| Formula | Space group | Theory | Remark | Result |
|---|---|---|---|---|
| AuNi3Y2Si4 | No. 115 | r²SCAN | - | conventional cell volume 154.6 Å³; number of atoms in the cell 10 |
| cubic LuH2 | - | r²SCAN | - | conventional cell volume (Z = 4) 124.5 Å³; volume per atom 10.37 Å³ |
| CrMn3Rh12 | P4/mmm | r²SCAN | - | conventional cell volume (16 atoms) 218.7 Å³ |
| InNiLa | No. 189 | PET-OMat-S (machine-learned potential) | - | conventional cell volume (Z = 3) 204.1 Å³ |
| LiRbTeI6 | No. 149 | r2SCAN+D3(BJ) | - | conventional cell volume 394.7 Å³; number of atoms in the cell 9 |
| In2Zn5S8 | No. 119 | r²SCAN | - | conventional cell volume 647.3 Å³; number of formula units Z 2; volume per atom 21.58 Å³ |
| Al4Sb3P | No. 215 | rev-vdW-DF2 | - | conventional cell volume (8 atoms) 218.3 Å³ |
| FeCo | No. 187 | PET-OMAD-S (machine-learned potential) | - | conventional cell volume (Z = 1) 19.65 Å³ |
| Ga2HgSe4 | No. 111 | HSE06 | - | conventional cell volume 184.1 Å³; number of atoms in the cell 7 |
| Co4V2Si3Ge | Amm2 | HSE06 | doubtful: the cells may be in different spin or electronic states, so their differences needn't come from the stated change | conventional cell volume 257.8 Å³; number of formula units Z 2 |
| Hg3SeS2 | No. 9 | r²SCAN | - | conventional cell volume (24 atoms) 651.1 Å³; volume per atom 27.13 Å³ |
| Sc2SrO4 | No. 63 | r²SCAN | - | conventional cell volume (28 atoms) 352.0 Å³ |